DFT-r2SCAN gives Ni₉Ge₂Sb [P4/mmm, No. 123] a heat of formation of -0.19 eV/atom.

DFT-r2SCAN gives Ru₂LaP [Cmcm, No. 63] a modulus of rigidity of 61.7 GPa, an elastic modulus of 162 GPa, a Poisson's coefficient ν of 0.31, a volumetric mass density of 8.47 g/cm³ and a B of 143 GPa.

DFT-r2SCAN gives Ga₄Mn₈CN₃ [P3̄m1, No. 164] a ρλ figure of merit along the worst transport axis of 49.8 ×10⁻¹⁶ Ω m².

DFT-r2SCAN predicts that ordered Sr₀.₅Ca₀.₅Cu₂Ge [P6̄m2, No. 187] has an incompressibility of 65 GPa.

DFT-r2SCAN gives Ru₅Zr₂SiB₂ [P4/mbm, No. 127] a modulus of rigidity of 135 GPa and an elastic modulus of 346 GPa.

r2SCAN with HSE06 band edges predicts that Cr₃Ge on indium arsenide (001) (remark: this method failed its lab check) has an electron Schottky barrier of -0.73 eV and a hole Schottky barrier of 0.98 eV.

r2SCAN+rVV10 predicts that amorphous Zr50Hf30La20 oxynitride with 15% N (remark: a learned potential made the glass; this method failed its lab check; its conductivities tend to be low) has a thermal conductivity (Allen-Feldman, 100 K) of 0.415 W/m·K, a thermal conductivity (Allen-Feldman, 150 K) of 0.575 W/m·K, a thermal conductivity (Allen-Feldman, 200 K) of 0.691 W/m·K, a thermal conductivity (Allen-Feldman, 250 K) of 0.772 W/m·K, a thermal conductivity (Allen-Feldman, 400 K) of 0.898 W/m·K and a thermal conductivity (Allen-Feldman, 500 K) of 0.935 W/m·K.

DFT-r2SCAN gives Ru2FeGa [Fm-3m] an unscreened free-carrier plasma energy ħω_p of 4.19 eV, a ħω of the lowest plasmon of 19.98 eV, a total solar absorptance of an opaque surface of 39 %, a visible transmittance T_vis at a film thickness of 10 nm of 14 % and a mean imaginary dielectric constant ε₂ due to interband transitions at wavelengths of 800 to 2500 nm of 34.